Computed values

Crystal  Space group  System  Functional  Calculated bandgap [eV]
CuClI  P-1  (100) surface, 8.1 Å film  PBEsol+DMFT  0.00
KNbF6 (potassium hexafluoroniobate)  No. 225  -  DFT-r2SCAN  6.22